First-principles data

compound	space group	system	theory	average surface energy [J/m²]	mean surface stress (fxx + fyy)/2 (tension positive) [N/m]
CsCl-type LaZn	Pm-3m	(111) surface, ending in Zn over La and, on the other side, ending in La over Zn	r2SCAN	1.01	0.8